{"formula": "PbCd₂Ni₆Te₃O₁₈", "sg": "No. 176", "xc": "r²SCAN+U", "electron band mass [mₑ]": 0.65}
{"formula": "Ag₂Al₂Te₃S", "sg": "No. 5", "xc": "r²SCAN+rVV10", "electron band mass [mₑ]": 0.20}
{"formula": "C6H6Br2", "sg": "P3221", "xc": "r²SCAN+rVV10", "electron band mass [mₑ]": 2.40}
{"formula": "K₂Pt₃Se₄", "sg": "No. 69", "xc": "rSCAN", "electron band mass [mₑ]": 0.58}
{"formula": "NaCePo₂", "sg": "No. 166", "xc": "r²SCAN+rVV10", "electron band mass [mₑ]": 18.00}
{"formula": "C₅H₃Br₂N", "sg": "No. 42", "xc": "DFT (LDA)", "electron band mass [mₑ]": 2.03}
{"formula": "Li3ReO4", "sg": "Imm2", "xc": "TASK", "remark": "doubtful", "electron band mass [mₑ]": 2.26}
{"formula": "Rb4Na2BiP", "sg": "P-6m2", "xc": "r²SCAN+rVV10", "electron band mass [mₑ]": 0.14}
{"formula": "K₂MnP₂O₇", "sg": "No. 14", "xc": "r²SCAN+U", "electron band mass [mₑ]": 0.52}
{"formula": "RbNbSi₃O₉", "sg": "No. 188", "xc": "DFT (r2SCAN)", "electron band mass [mₑ]": 3.40}
{"formula": "BaSr₂As₂S₆", "sg": "No. 9", "xc": "r²SCAN, over all directions", "electron band mass [mₑ]": 2.22}
{"formula": "NaLi₃(NO₃)₄", "sg": "No. 155", "xc": "DFT (r2SCAN)", "electron band mass [mₑ]": 3.60}
{"formula": "C₆H₁₄N₄O₄S", "sg": "No. 15", "xc": "r²SCAN+rVV10", "electron band mass [mₑ]": 2.70}
{"formula": "CaMgS₂", "sg": "No. 63", "xc": "hybrid DFT (HSE06)", "electron band mass [mₑ]": 0.53}
{"formula": "Sn₂SiS₄", "sg": "No. 14", "xc": "r²SCAN+rVV10", "electron band mass [mₑ]": 0.78}
{"formula": "CsZn₂CrBr₈", "sg": "No. 148", "xc": "r²SCAN+U+rVV10", "electron band mass [mₑ]": 5.70}
{"formula": "antiferroelectric PbZrO₃", "case": "+3% biaxial strain in the (001) plane, other dimensions held", "xc": "DFT-PBEsol", "electron band mass [mₑ]": 0.38}
{"formula": "Ca₂PI", "sg": "No. 164", "xc": "DFT (r2SCAN)", "electron band mass [mₑ]": 0.64}
{"formula": "RuAs₄", "sg": "No. 2", "xc": "DFT (r2SCAN)", "electron band mass [mₑ]": 0.49}
{"formula": "B₂Al₂PAs₃", "sg": "No. 8", "xc": "DFT (r2SCAN)", "remark": "doubtful", "electron band mass [mₑ]": 0.26}
{"formula": "SrNb₂O₆", "sg": "No. 162", "case": "-0.8% biaxial strain in the (0001) plane", "xc": "hybrid DFT (HSE06)", "electron band mass [mₑ]": 1.45}
{"formula": "Tl₃Mg₂UTe₆", "sg": "No. 12", "xc": "r²SCAN+rVV10", "electron band mass [mₑ]": 2.60}
{"formula": "PbTaNbV2O11", "sg": "R3m", "case": "+2% biaxial strain in the (0001) plane", "xc": "DFT-PBEsol", "electron band mass [mₑ]": 0.90}
{"formula": "Sr₂SnPbO₆", "sg": "No. 8", "xc": "r²SCAN+rVV10", "electron band mass [mₑ]": 0.37}
{"formula": "Li₃NpS₄", "sg": "No. 13", "xc": "DFT (r2SCAN)", "electron band mass [mₑ]": 6.30}
{"formula": "Rb₃Tb₂HoTe₆", "sg": "No. 12", "xc": "r²SCAN+rVV10", "electron band mass [mₑ]": 0.48}
{"formula": "CsGdBeTe₃", "sg": "No. 63", "xc": "r²SCAN+rVV10", "electron band mass [mₑ]": 0.79}
{"formula": "InVO₄-V", "case": "+1.6% biaxial strain in the (001) plane", "xc": "DFT (r2SCAN)", "remark": "doubtful", "electron band mass [mₑ]": 2.21}
{"formula": "Ag₄PbP₁₀", "sg": "No. 160", "xc": "DFT (r2SCAN)", "electron band mass [mₑ]": 0.25}
{"formula": "HfTiSi4C6", "sg": "Cm", "xc": "DFT (r2SCAN)", "electron band mass [mₑ]": 0.36}
{"formula": "CsAg₃SeS", "sg": "No. 156", "xc": "r²SCAN+rVV10", "electron band mass [mₑ]": 0.57}
{"formula": "Ga₅N₃O₃", "sg": "No. 25", "xc": "HLE16", "electron band mass [mₑ]": 0.32}